ullmannite-type IrSbSe (space group P213), (100) surface, ending in SbSe over 2 Ir, from the bulk band edges / r2SCAN / surface electron affinity (EA) 4.08 eV
Sb6Se2Te7 (space group Cm, No. 8), isolated sheet, 1 layer / mTASK (remark: doubtful) / surface electron affinity (EA) 3.56 eV
CsBC3BrF9 (space group P213), (100) surface, ending in F over 2 F, F and CF, from the bulk band edges / HSE06 / surface electron affinity (EA) 0.78 eV
Bi6MgNb3O18 (space group P1, No. 1), (100) slab, O termination above Bi, O and NbO2, from the bulk band edges / HSE06 / surface electron affinity (EA) 6.24 eV